{"compound": "NbNO", "space_group": "C2/m", "method": "MACE-MPA-0 (machine-learned potential)", "unit cell volume (24 atoms) [Å³]": 339.8, "volume per atom [Å³]": 14.16}
{"compound": "Sb2Ni2Ga2O9", "space_group": "Pbam", "method": "PBE+U", "unit cell volume (Z = 2) [Å³]": 407.4}
{"compound": "Nb2 Rh2 Sb1 Tl1", "space_group": "#122", "method": "GGA-PBEsol", "unit cell volume (24 atoms) [Å³]": 464.4, "volume per atom [Å³]": 19.35}
{"compound": "zincblende zinc telluride", "method": "LAK", "unit cell volume (Z = 4) [Å³]": 241.8}
{"compound": "Cl1 F3 K2 Pd1", "space_group": "#38", "method": "HISS", "unit cell volume [Å³]": 286.6, "number of formula units Z": 2}
{"compound": "ZrNbSi", "space_group": "Pnma", "method": "r²SCAN", "unit cell volume (Z = 4) [Å³]": 216.7}
{"compound": "Al3 Fe4", "space_group": "#139", "method": "r²SCAN", "unit cell volume [Å³]": 178.1, "number of atoms in the cell": 14}
{"compound": "K1 Li1 O4 Zn3", "space_group": "#8", "method": "GGA-PBEsol", "unit cell volume [Å³]": 221.0, "number of formula units Z": 2}